DFT results

Calculations on Ag₄TiMg in Cmmm with HSE12 yield a volume of the unit cell (12 atoms) of 206.8 Å³ and a volume per atom of 17.23 Å³.